Computed values

| Crystal | Space group | Method | Remark | Result |
|---|---|---|---|---|
| Pd$_2$Co$_3$ | I4/mmm | EAM (force field) | - | volume of the conventional unit cell 127.2 Å³; number of formula units Z 2 |
| Ag$_5$Cu$_2$Au | Pmm2 | EAM (force field) | - | volume of the conventional unit cell (Z = 1) 127.5 Å³ |
| AlLiSe2 | I-42d | DFT (r2SCAN) | - | volume of the conventional unit cell 371.4 Å³; number of atoms in the cell 16; volume per atom 23.21 Å³ |
| Cu$_4$BN$_2$Cl | P4/mmm | DFT (PBE) | - | volume of the conventional unit cell 100.8 Å³; number of atoms in the cell 8; volume per atom 12.60 Å³ |
| Sc$_2$(CN$_2$)$_3$ | R-3c | hybrid DFT (HSE06) | - | volume of the conventional unit cell (hexagonal axes) 894.3 Å³; number of atoms in the cell 66 |
| La$_2$RuVO$_6$ | P4/mmm | DFT (PBE) | - | volume of the conventional unit cell (Z = 1) 122.8 Å³ |
| Pt$_4$Ge$_3$Sb$_2$Te$_3$ | R3 | r2SCAN+rVV10 | - | volume of the conventional unit cell (hexagonal axes) 760.7 Å³; number of atoms in the cell 36 |
| Cu$_3$O$_4$ | Pnnm | DFT (r2SCAN) | - | volume of the conventional unit cell 158.1 Å³; number of atoms in the cell 14 |
| Ag$_3$AsS$_4$ | Pmn2$_1$ | r2SCANh | - | volume of the conventional unit cell 361.9 Å³; number of atoms in the cell 16 |
| monoclinic AlGaO$_3$ | - | MACE-MPA-0 (machine-learned potential) | - | volume of the conventional unit cell (Z = 4) 207.9 Å³ |
| CoNi$_2$Ru | P3m1 | DFT (PBEsol) | - | volume of the conventional unit cell (Z = 1) 45.20 Å³ |
| NiPbF$_6$ | R-3 | DFT (PBEsol) | - | volume of the conventional unit cell (hexagonal axes) 323.1 Å³; number of atoms in the cell 24 |
| Ta2CoIr3 | R-3m | hybrid DFT (HSE06) | doubtful: the cells may be in different spin or electronic states, so their differences needn't come from the stated change | volume of the conventional unit cell (hexagonal axes) 267.0 Å³; number of formula units Z 3; volume per atom 14.84 Å³ |
| CrPd$_6$Ga | P4/mmm | DFT (r2SCAN) | - | volume of the conventional unit cell 117.4 Å³; number of formula units Z 1 |
| La$_3$Pt$_8$Bi | R3m | DFT (r2SCAN) | - | volume of the conventional unit cell (hexagonal axes, Z = 3) 721.1 Å³; volume per atom 20.03 Å³ |
| SnSi$_3$ | P3m1 | DFT (PBEsol) | - | volume of the conventional unit cell (4 atoms) 93.14 Å³ |
| GaAl5As6 | Pmm2 | MACE-MPA-0 (machine-learned potential) | - | volume of the conventional unit cell 281.2 Å³; number of formula units Z 1 |
| Zr3Sb | I-4 | DFT (r2SCAN) | - | volume of the conventional unit cell 742.4 Å³; number of atoms in the cell 32 |
| Ra3GaN3 | Cmce | DFT (r2SCAN) | - | volume of the conventional unit cell (56 atoms) 1228 Å³; volume per atom 21.92 Å³ |
| Ti2MoTe6 | C2/m | rVV10 | - | volume of the conventional unit cell (Z = 2) 501.8 Å³; volume per atom 27.88 Å³ |
| CoZnSb | F-43m | HISS | - | volume of the conventional unit cell 195.0 Å³; number of formula units Z 4 |
| SnSi$_{11}$ | P3m1 | DFT (r2SCAN) | - | volume of the conventional unit cell 253.9 Å³; number of formula units Z 1 |
| C15 ZrMo$_2$ | - | DFT (r2SCAN) | - | volume of the conventional unit cell (24 atoms) 439.0 Å³ |
| double perovskite Ba$_2$ZnMoO$_6$ | - | DFT (r2SCAN) | - | volume of the conventional unit cell 534.0 Å³; number of formula units Z 4 |
| Ta$_2$ZnC | R-3m | hybrid DFT (HSE06) | - | volume of the conventional unit cell (hexagonal axes, Z = 3) 171.4 Å³ |
| YSc$_2$N$_3$ | Immm | SevenNet-0 (machine-learned potential) | - | volume of the conventional unit cell (12 atoms) 151.8 Å³; volume per atom 12.65 Å³ |
| GdSn3 | P4/mmm | DFT (PBEsol) | - | volume of the conventional unit cell 100.3 Å³; number of formula units Z 1 |
| Ni$_{14}$GaSb | P4/mmm | DFT (r2SCAN) | - | volume of the conventional unit cell 179.2 Å³; number of atoms in the cell 16 |
| Cs$_2$BeO$_2$ | I4/mmm | hybrid DFT (HSE06) | - | volume of the conventional unit cell 247.3 Å³; number of formula units Z 2; volume per atom 24.73 Å³ |
| MgSO4 | Pnma | MACE-MPA-0 (machine-learned potential) | - | volume of the conventional unit cell 281.4 Å³; number of formula units Z 4 |
| ZrTlAlAs2 | P-4m2 | PET-OMat-S (machine-learned potential) | - | volume of the conventional unit cell 139.6 Å³; number of atoms in the cell 5 |
| Al$_3$BAs$_2$P$_2$ | Fmm2 | hybrid DFT (HSE06) | - | volume of the conventional unit cell (32 atoms) 611.0 Å³; volume per atom 19.09 Å³ |